Calculated properties

1. PuIn$_{2}$ in Cmmm, #65, +2.25% biaxial strain parallel to (100): PET-OMat-S (machine-learned potential) (remark: not the ground state) energy relative to the unstrained structure 4.909 meV/atom, average in-plane stress (σ$_{xx}$ + σ$_{yy}$)/2 (tensile > 0) 1.311 GPa
2. Fe$_{2}$Co$_{3}$Ge in P$\bar{3}$m1, #164, uniaxial ε_[0001] = -3%, ε$_{⊥}$ = 0: MACE-MPA-0 (machine-learned potential) energy relative to the unstrained structure 13.64 meV/atom, axial stress under uniaxial loading (tensile positive) -13.02 GPa
3. chalcopyrite CdGeP$_{2}$, -1% biaxial strain parallel to (001): PBEsol energy relative to the unstrained structure 1.386 meV/atom, average in-plane stress (σ$_{xx}$ + σ$_{yy}$)/2 (tensile > 0) -1.017 GPa
4. Ta$_{2}$O$_{5}$ in Cmmm, #65, under +3% shear between [001] and [100]: PBEsol energy relative to the unstrained structure 2.433 meV/atom, tangential stress 1.875 GPa
5. D03 Fe$_{3}$Al, +3.6% equibiaxial strain in (111), other strain components zero: MEAM (force field) energy relative to the unstrained structure 32.00 meV/atom, average in-plane stress (σ$_{xx}$ + σ$_{yy}$)/2 (tensile > 0) 10.90 GPa
6. Lu$_{2}$AsBi in R$\bar{3}$m, #166, +2.4% equibiaxial strain in (0001), other strain components zero: CHGNet 0.3.0 (machine-learned potential) energy relative to the unstrained structure 9.815 meV/atom, average in-plane stress (σ$_{xx}$ + σ$_{yy}$)/2 (tensile > 0) 2.344 GPa
7. ordered GaSe$_{0.5}$S$_{0.5}$ in Cm, #8, uniaxial strain ∥ [100]: -2%: PET-OMat-S+D3(BJ) (machine-learned potential) (remark: doubtful: it relaxed to a cell whose proportions differ from the given one's by over 8%) energy relative to the unstrained structure 1.738 meV/atom, axial stress under uniaxial loading (tensile positive) -1.168 GPa
8. spinel Mg$_{2}$GeO$_{4}$, +2% biaxial strain parallel to (001): PET-OMat-S (machine-learned potential) energy relative to the unstrained structure 6.765 meV/atom, average in-plane stress (σ$_{xx}$ + σ$_{yy}$)/2 (tensile > 0) 5.057 GPa
9. Mg$_{3}$Pb$_{4}$S$_{3}$Se$_{4}$ in R3m, #160, under +3.38% shear between [11$\bar{2}$0] and [0001]: PET-OMAD-S (machine-learned potential) energy relative to the unstrained structure 3.589 meV/atom, tangential stress 1.443 GPa
10. Bi$_{2}$WO$_{6}$ in Aea2, #41, +1% biaxial strain parallel to (100): MACE-MPA-0 (machine-learned potential) energy relative to the unstrained structure 1.061 meV/atom, average in-plane stress (σ$_{xx}$ + σ$_{yy}$)/2 (tensile > 0) 1.115 GPa
11. ordered Cu$_{2}$Hf$_{0.5}$Zr$_{0.5}$Se$_{3}$ in Pm, #6, uniaxial strain ∥ [010]: -1.6%: rev-vdW-DF2 energy relative to the unstrained structure 1.896 meV/atom, axial stress under uniaxial loading (tensile positive) -1.729 GPa
12. ordered W$_{0.75}$Mo$_{0.25}$S$_{1.25}$Se$_{0.75}$ in P3m1, #156, uniaxial strain ∥ [11$\bar{2}$0]: +1.6%: rVV10 energy relative to the unstrained structure 2.820 meV/atom, axial stress under uniaxial loading (tensile positive) 2.829 GPa
13. VNbMoP$_{3}$ in R3, #146, -0.8% biaxial strain parallel to (0001): SevenNet-0 (machine-learned potential) energy relative to the unstrained structure 1.073 meV/atom, average in-plane stress (σ$_{xx}$ + σ$_{yy}$)/2 (tensile > 0) -1.477 GPa
14. Al$_{2}$BP$_{3}$ in P3m1, #156, uniaxial strain ∥ [0001]: +1%: PET-OMat-S (machine-learned potential) energy relative to the unstrained structure 1.033 meV/atom, axial stress under uniaxial loading (tensile positive) 1.913 GPa
15. InAl$_{2}$N$_{3}$ in I$\bar{4}$m2, #119, -0.5% biaxial strain parallel to (001): r2SCAN energy relative to the unstrained structure 0.475 meV/atom, average in-plane stress (σ$_{xx}$ + σ$_{yy}$)/2 (tensile > 0) -1.175 GPa
16. BaAsF in Cmcm, -2% biaxial strain in the (001) plane: r2SCAN energy relative to the unstrained structure 6.712 meV/atom, average in-plane stress (σ$_{xx}$ + σ$_{yy}$)/2 (tensile > 0) -2.283 GPa
17. ordered WS$_{0.5}$SeTe$_{0.5}$ in P3m1, #156, -0.8% biaxial strain parallel to (0001): rev-vdW-DF2 energy relative to the unstrained structure 2.199 meV/atom, average in-plane stress (σ$_{xx}$ + σ$_{yy}$)/2 (tensile > 0) -1.831 GPa
18. Sr2CdGeN in P21/m, -3% biaxial strain in the (001) plane: r2SCAN (remark: doubtful) energy relative to the unstrained structure 15.11 meV/atom
19. NaGaBi in C2/m, #12, under +2.4% shear between [100] and [010]: PET-OMat-S (machine-learned potential) (remark: doubtful: it relaxed to a cell whose proportions differ from the given one's by over 8%) energy relative to the unstrained structure 0.338 meV/atom, tangential stress 0.154 GPa
20. Bi$_{2}$Ge$_{3}$O$_{9}$ in P6$_{3}$/m, #176, +1% biaxial strain parallel to (0001): PET-OMat-S+D3(BJ) (machine-learned potential) energy relative to the unstrained structure 0.940 meV/atom, average in-plane stress (σ$_{xx}$ + σ$_{yy}$)/2 (tensile > 0) 0.976 GPa
21. ordered Mg$_{0.5}$Hg$_{0.5}$PbAs$_{2}$ in I$\bar{4}$, #82, -0.5% biaxial strain parallel to (001): r2SCAN energy relative to the unstrained structure 0.285 meV/atom, average in-plane stress (σ$_{xx}$ + σ$_{yy}$)/2 (tensile > 0) -0.298 GPa
22. antifluorite Mg$_{2}$Si, uniaxial ε_[001] = +2.4%, ε$_{⊥}$ = 0: r²SCAN+rVV10 energy relative to the unstrained structure 4.753 meV/atom, axial stress under uniaxial loading (tensile positive) 2.977 GPa
23. YScIn2N4 in P4/mmm, +3.6% biaxial strain in the (001) plane: LDA energy relative to the unstrained structure 31.38 meV/atom, average in-plane stress (σ$_{xx}$ + σ$_{yy}$)/2 (tensile > 0) 10.18 GPa
24. RhGaS in Pmn2$_{1}$, #31, uniaxial strain ∥ [010]: -2%: AM05 energy relative to the unstrained structure 3.364 meV/atom, axial stress under uniaxial loading (tensile positive) -3.372 GPa
25. NiAs-type AlAs in P63/mmc, +2% biaxial strain in the (0001) plane, other dimensions held: GFN1-xTB (tight binding) (remark: doubtful: it relaxed to a cell whose proportions differ from the given one's by over 8%) energy relative to the unstrained structure 7.327 meV/atom, average in-plane stress (σ$_{xx}$ + σ$_{yy}$)/2 (tensile > 0) 3.383 GPa
26. In2GaF5 in I4mm, +2% uniaxial strain along [110], other dimensions held: rVV10 energy relative to the unstrained structure 0.453 meV/atom, axial stress under uniaxial loading (tensile positive) 0.356 GPa
27. Si$_{5}$C$_{3}$ in I$\bar{4}$2m, #121, uniaxial strain ∥ [001]: -1.5%: PBEsol energy relative to the unstrained structure 1.941 meV/atom, axial stress under uniaxial loading (tensile positive) -3.204 GPa
28. α-Na$_{2}$CO$_{3}$, -1% biaxial strain parallel to (0001): LDA energy relative to the unstrained structure 1.115 meV/atom, average in-plane stress (σ$_{xx}$ + σ$_{yy}$)/2 (tensile > 0) -1.567 GPa
29. CaAl$_{2}$As$_{2}$ in R$\bar{3}$m, #166, under +3.6% shear between [1$\bar{1}$00] and [11$\bar{2}$0]: PBEsol energy relative to the unstrained structure 4.429 meV/atom, tangential stress 1.716 GPa
30. MgTlBiCl$_{6}$ in P312, #149, +1.2% biaxial strain parallel to (11$\bar{2}$0): r2SCAN energy relative to the unstrained structure 0.564 meV/atom, average in-plane stress (σ$_{xx}$ + σ$_{yy}$)/2 (tensile > 0) 0.243 GPa
31. WPtNi$_{2}$Al$_{4}$ in R3m, #160, uniaxial strain ∥ [11$\bar{2}$0]: +0.75%: EAM (force field) energy relative to the unstrained structure -8.137 meV/atom, axial stress under uniaxial loading (tensile positive) -4.115 GPa
32. YTeF in P6$_{3}$/mmc, #194, uniaxial strain ∥ [11$\bar{2}$0]: +1.2%: SevenNet-0 (machine-learned potential) energy relative to the unstrained structure 0.518 meV/atom, axial stress under uniaxial loading (tensile positive) 0.565 GPa